Calculated properties

Within r2SCAN+U, NiFe2Ti3(PO4)6 in P1 is found to have a VBM offset between the two spin channels of 0.89 eV and a fully spin-polarised energy range at the bottom of the conduction band of 0.02 eV.
Within r2SCAN, LiTi4O8 in F-43m is found to have an incompressibility of 130 GPa.
Fm-3m NaCl (100) on Fm-3m AgCl (100) was studied in r2SCAN+rVV10 with HSE06 band edges, where its valence band offset (NaCl relative to AgCl) equals -1.84 eV and its conduction band offset (NaCl relative to AgCl) equals 2.48 eV.
Ta3Hf5N12 in I213 was studied in r2SCAN, where its G equals 113 GPa and its Young's modulus (Y) equals 295 GPa.
Within PET-MAD-S 1.6 (machine-learned potential), TiVTa2C4 in P2/m is found to have a lowest optical phonon frequency at Γ (imaginary shown as negative) of 99.89 1/cm.
Within r2SCAN, NbO2 in P21/c is found to have an E_above_hull of 38 meV per atom, a cohesive energy of 6.79 eV atom⁻¹ and a mass density of 5.72 g/cm3. Measurements on NbO2 (I41/a) find a density of 5.9 g/cm³ (X-ray). Measurements on NbO2 (tetragonal, I41/a) find a cohesive energy of 6.9272 eV per atom (0 K).
(TiO2)0.69(Nb2O5)0.149(HfO2)0.161 glass was studied in r2SCAN with HSE06's shift (remark: a learned potential made the glass), where its calculated optical gap E_opt from Tauc extrapolation equals 4.044 eV and its n at 633 nm equals 2.329.
Mo2P3 in C2/m was studied in r2SCAN, where its ε2 at 0.5 eV excluding the intraband (Drude) term equals 44, its ε2 at 0.75 eV excluding the intraband (Drude) term equals 26, its ε2 at 1 eV excluding the intraband (Drude) term equals 19, its ε2 at 1.25 eV excluding the intraband (Drude) term equals 20, its ε2 at 1.5 eV excluding the intraband (Drude) term equals 20 and its ε2 at 2 eV excluding the intraband (Drude) term equals 16.
Sn3Se4Te2 in P-3m1 (+1.6% [11-20] uniaxial strain) was studied in r2SCAN+D3(BJ), where its lowest optical phonon frequency at Γ (imaginary shown as negative) equals 17.14 1/cm.
Within r2SCAN, AgSrAs in P63/mmc is found to have a Sr-site Vzz of -0.117 ×10²¹ V/m², an electric field gradient asymmetry η at the strontium nucleus of 0.00, an absolute value of the nuclear quadrupole coupling constant of strontium of 0.862 MHz, a highest nuclear quadrupole resonance frequency of strontium of 0.144 MHz, an Ag-site Vzz of 19.2 ×10²¹ V/m² and an electric field gradient asymmetry η at the silver nucleus of 0.00.
Within r2SCAN+U, Li2Al2VO5 in C2/m is found to have an average volume per atom of 8.5 Å^3/atom.
GaN in P42/mnm was studied in r2SCAN, where its average self-force constant of Ga equals 303 N/m and its average self-force constant of N equals 306 N/m.
GaMg23Y6 in Fm-3m was studied in r2SCAN, where its mean Bader atomic volume of yttrium equals 21.4 Å³, its mean Bader atomic volume of magnesium equals 24.7 Å³ and its mean Bader atomic volume of gallium equals 38.0 Å³.
Al3PdRhNiZr3 in P-6 was studied in r2SCAN, where its mean interband ε″ (800–2500 nm) equals 32.
Within HSE06, Mn2AgCs3Br8 in P-3m1 is found to have a magnitude of the largest Mn magnetic moment within atomic spheres of 4.37 μB.
Within r2SCAN, AlTi2Zr in P4/mmm is found to have a net magnetic moment μ of 0.00 μB/atom.
Within r2SCAN with HSE06 band edges, a Zr-for-Sc substitution in Sc2Se3 in Fddd (Wyckoff site 16g, x = 0.12, y = 0.12, z = 0.04, growth conditions minimizing the defect's E_form) (remark: further charges may be stable) is found to have a ΔHf (EF = E_VBM + Eg/2) of -0.36 eV.
Within HSE06 + SOC, n-type conduction in 3R-AlCuO2 is found to have a 600 K Seebeck coefficient when doped to 1e+18 carriers per cubic centimeter of -567 μV/K, a 600 K Seebeck coefficient when doped to 1e+19 carriers per cubic centimeter of -371 μV/K, a 600 K Seebeck coefficient when doped to 1e+20 carriers per cubic centimeter of -190 μV/K and a 600 K Seebeck coefficient when doped to 1e+21 carriers per cubic centimeter of -110 μV/K.
Within r2SCAN, WNb3 in Fm-3m (remark: metallic, and in good metals electrons carry most of the heat) is found to have an electronic thermal conductivity κe at 300 K estimated using the Wiedemann-Franz law of 66 W/(m K), a K/G of 5.59, a vl of 4.82 km/s, a sound velocity vT (shear mode) of 1.83 km/s, a vm of 2.08 km/s, a Debye temperature θD of 239 K and a lower limit of lattice thermal conductivity of 0.70 W/(m K).
SrP2O6 in P21/c was studied in r2SCAN, where its percent a-axis strain at 1% volumetric strain equals 0.27, its relative change in lattice constant b (%) for a volume expansion of 1% equals 0.39 and its percent c-axis strain at 1% volumetric strain equals 0.34.
A (2 1 0)-oriented surface of NiScB2 in Pnma (nonmagnetic calculation) was studied in r2SCAN, where its work function φ equals 4.23 eV.
In2GaBSb4 in Pmm2 was studied in PET-OMAD-S (machine-learned potential), where its incompressibility equals 52 GPa.
Within r2SCAN+rVV10, RuLiKBr6 in P312 is found to have an electron DOS effective mass of 9.7 mₑ, an effective conduction band density of states (300 K) of 7.6e+20 per cm³, an energy separation to the next conduction band of the same spin of 0.00 eV, a hole effective mass of 4.7 mₑ, a hole DOS mass mdh of 5.3 mₑ and an effective density of states in the valence band at 300 K of 3.1e+20 per cm³.
W3VSe8 in P-6m2 (at 300 kelvin) was studied in r2SCAN+rVV10, where its frequency below which phonons contribute 50% of κL in 100 nm grains equals 82 1/cm and its frequency below which phonons contribute 90% of κL in 100 nm grains equals 128 1/cm.
AuNb2C in Cmcm was studied in r2SCAN, where its net magnetic moment μ equals 0.00 μB/atom.
Pu2AgRbS4 in Cmcm was studied in r2SCAN+rVV10, where its 4p orbital population per Rb atom (occupied states) equals 6.0, its VBM-referenced center of mass of the occupied Rb 4p partial DOS equals -11.41 eV, its 4d orbital population per Ag atom (occupied states) equals 9.7, its VBM-referenced center of mass of the occupied Ag 4d partial DOS equals -4.91 eV, its 6d orbital population per Pu atom (occupied states) equals 2.0 and its 5f orbital population per Pu atom (occupied states) equals 5.3.
ThCr2Si2-type Co2SrSi2 was studied in r2SCAN, where its rms vibrational amplitude of strontium in the c direction at 298 K equals 0.080 Å, its 298 K rms displacement ⟨u_⊥c²⟩^(1/2) of strontium atoms equals 0.079 Å, its rms vibrational amplitude of cobalt in the c direction at 298 K equals 0.084 Å, its 298 K rms displacement ⟨u_⊥c²⟩^(1/2) of cobalt atoms equals 0.063 Å, its rms vibrational amplitude of silicon in the c direction at 298 K equals 0.099 Å and its 298 K rms displacement ⟨u_⊥c²⟩^(1/2) of silicon atoms equals 0.068 Å.
Within vdW-DF2, tetragonal WSi2 in I4/mmm is found to have an E_f of 0.11 eV atom⁻¹. Experimentally, it has a formation enthalpy of -22 kcal/mol (C11 tetragonal).
KSb2 in C2/m was studied in HSE06 + SOC, where its intrinsic carrier concentration at 600 K equals 1.2e+17 per cm³ and its intrinsic carrier concentration at 900 K equals 1.9e+18 per cm³.
MgBeSe2 in I-42d was studied in PBEsol, with the gap widened to HSE06's, where its high-frequency dielectric constant with the band gap corrected to the HSE06 value equals 4.9 and its static relative permittivity εr with the bandgap opened to match HSE06 equals 7.5.
Ca4PdN2 in Cmcm was studied in r2SCAN, where its E_above_hull equals 66 meV per atom, its cohesive energy equals 3.96 eV atom⁻¹ and its mass density equals 3.58 g/cm3.
Co3Ti2Zr in P4/mmm was studied in r2SCAN, where its E_f equals -0.35 eV atom⁻¹.